Computed values

With r²SCAN+D3(BJ)-ATM, we obtain for AlInSbAs in P3m1 a unit-cell volume of 114.2 Å³, a number of formula units Z of 1 and a volume per atom of 28.54 Å³.

Calculations on SbTeF in P63mc with r²SCAN+D4 yield a unit-cell volume of 156.8 Å³, a number of atoms in the cell of 6 and a volume per atom of 26.13 Å³.

With PBE, we obtain for hcp hafnium metal a unit-cell volume (2 atoms) of 44.85 Å³.

Calculations on GeSi$_6$C in P3m1 with HSE06 yield a unit-cell volume (Z = 1) of 143.1 Å³ and a volume per atom of 17.89 Å³.

With PBE, we obtain for ordered LaSb$_{0.75}$P$_{0.25}$ in Pm$\bar{3}$m a unit-cell volume (8 atoms) of 267.5 Å³.

With PBE, we obtain for B2 CoAl in Pm-3m a unit-cell volume of 23.31 Å³, a number of formula units Z of 1 and a volume per atom of 11.65 Å³.

With PBE, we obtain for Sn$_2$AgMg$_2$ in I4$_1$/amd a unit-cell volume (20 atoms) of 490.1 Å³.

Calculations on FeMnTlF$_6$ in C2/c with PBE+U yield a unit-cell volume of 614.5 Å³ and a number of formula units Z of 4.

With r²SCAN+rVV10, we obtain for HfSrGe$_2$O$_6$ in F$\bar{4}$3m a unit-cell volume (40 atoms) of 479.3 Å³.

Calculations on AlPt$_{12}$Fe$_3$ in P4/mmm with PBEsol yield a unit-cell volume (16 atoms) of 230.2 Å³.

With r²SCAN, we obtain for HBO in I4$_1$md a unit-cell volume of 177.1 Å³ and a number of atoms in the cell of 24.

Calculations on HfZn$_2$O$_4$ in Cmmm with HSE06 yield a unit-cell volume of 167.3 Å³ and a number of formula units Z of 2.

Calculations on HfFeSb in P63mc with SCAN+rVV10 (remark: doubtful) yield a unit-cell volume (Z = 2) of 105.7 Å³.

With r²SCAN, we obtain for Nb$_2$TiZnO$_8$ in C2/c a unit-cell volume (48 atoms) of 529.9 Å³.

With MACE-MPA-0 (machine-learned potential), we obtain for Cu3AsO2Se2 in C2 a unit-cell volume (Z = 2) of 267.0 Å³.

Calculations on Sn$_2$Ti$_2$TeS$_3$Se$_4$ in P1 with MACE-MPA-0 (machine-learned potential) yield a unit-cell volume of 375.1 Å³, a number of formula units Z of 1 and a volume per atom of 31.26 Å³.